DFT results

Al$_{4}$CoNiO$_{8}$ in No. 216 by HLE17 (remark: not the ground state) → net magnetic moment 5.00 μB per formula unit
Se$_{4}$SrY$_{2}$ in No. 10 by r2SCAN meta-GGA → net magnetic moment 0.00 μB per formula unit
Ba$_{2}$KS$_{5}$Sb in No. 140 by r2SCAN+rVV10 → net magnetic moment 0.00 μB per formula unit
LaOs$_{2}$Si in No. 63 by r2SCAN+rVV10 → net magnetic moment 0.00 μB per formula unit
L21 HfInPd$_{2}$ by rVV10 → net magnetic moment 0.00 μB per formula unit
CaCo(PO4)2 in C2/m by r2SCAN+U → net magnetic moment 3.0 μB per formula unit
Nb5B3C in Cmcm by r2SCAN meta-GGA → net magnetic moment 0.00 μB per formula unit
O$_{8}$Pb$_{6}$Zr in No. 139 by r2SCAN meta-GGA → net magnetic moment 0.00 μB per formula unit
Cs2RbAgI4 in I-42m by r2SCAN+rVV10 → net magnetic moment 0.00 μB per formula unit
Pd3Pt2ZnSe in Pmm2 by DFT (PBEsol) → net magnetic moment 0.00 μB per formula unit
monoclinic KBiP2S6 in P21, #4 by r2SCAN meta-GGA → net magnetic moment 0.00 μB per formula unit
Al$_{2}$Fe$_{2}$Hf$_{2}$PdRh in No. 115 by HSE12s (remark: doubtful: the run may have ended in a false, metastable or unconverged electronic or spin state; another spin order may be lower) → net magnetic moment 1.00 μB per formula unit